DFT results

crystal, space group, functional, result
wurtzite-derived Mg2SbN3, -, DFT-r2SCAN, unit cell volume 324.0 Å³; number of atoms in the cell 24
triclinic SrAs2S4, P1, TM, cell volume (Z = 1) 175.1 Å³
orthorhombic Zn4SSe3, Pmn21, PET-MAD-S 1.6 (machine-learned potential), volume of the unit cell 351.2 Å³; number of formula units Z 2
Hg2TeSe, P-4m2, optB88-vdW, unit-cell volume 128.4 Å³; number of formula units Z 1
tetragonal CdSnSe2, P4/mmm, DFT-PBEsol, unit cell volume (4 atoms) 96.75 Å³
rhombohedral Lu3Pt4, R-3, DFT-r2SCAN, volume of the conventional unit cell (hexagonal axes) 810.6 Å³; number of atoms in the cell 42
orthorhombic Ag5Pd3Al, Imm2, MACE-MPA-0 (machine-learned potential), cell volume (18 atoms) 298.5 Å³
tetragonal UPdSb2, P4/nmm, DFT-r2SCAN, volume of the conventional unit cell 189.8 Å³; number of formula units Z 2
trigonal Na2CdSTe, P3m1, PET-OMat-S (machine-learned potential), cell volume (5 atoms) 135.8 Å³; volume per atom 27.16 Å³
orthorhombic Pr2Ti3O8Br2, Pbcn, DFT-r2SCAN, conventional cell volume (Z = 4) 914.4 Å³
tetragonal PtCu, P4/nmm, SG4, volume of the conventional unit cell (Z = 2) 52.82 Å³; volume per atom 13.20 Å³
orthorhombic RbAu3Tl, Cmcm, DFT-r2SCAN, cell volume V (Z = 4) 676.2 Å³; volume per atom 33.81 Å³
tetragonal SrBe2P2, I4/mmm, PET-MAD-S 1.6+D3(BJ) (machine-learned potential), unit cell volume (10 atoms) 165.9 Å³
tetragonal Ti3WRu2, P4/mmm, DFT-r2SCAN, unit cell volume 89.38 Å³; number of formula units Z 1
monoclinic NbV2O6, C2/m, r2SCAN+U, unit cell volume (Z = 8) 889.9 Å³
tetragonal Ag8Ge, I4/mmm, PET-MAD-S 1.6 (machine-learned potential), unit cell volume (18 atoms) 314.3 Å³; volume per atom 17.46 Å³
orthorhombic ordered InP0.25Sb0.75, Pmm2, DFT-PBE, unit cell volume 272.3 Å³; number of atoms in the cell 8
cubic Ti6PtPd, Pm-3, rev-vdW-DF2, cell volume V 126.2 Å³; number of formula units Z 1
rhombohedral LaScP2, R-3m, DFT-PBEsol, volume of the unit cell (hexagonal axes) 266.1 Å³; number of atoms in the cell 12
Pb2O3, P21/c, SevenNet-l3i5 (machine-learned potential), unit-cell volume 325.9 Å³; number of formula units Z 4
wurtzite zinc sulfide, P63mc, vdW-DF2, unit cell volume 86.61 Å³; number of atoms in the cell 4
rhombohedral Na2TaBiSe6, R-3, DFT-PBEsol, "unit cell volume (hexagonal axes, Z = 3) 774.1 Å³; volume per atom 25.80 Å³"
L21 Co2VSi, -, DFT-r2SCAN, volume of the unit cell (16 atoms) 178.6 Å³
PbGe2Si5, Pmm2, DFT (LDA), unit-cell volume 178.1 Å³; number of formula units Z 1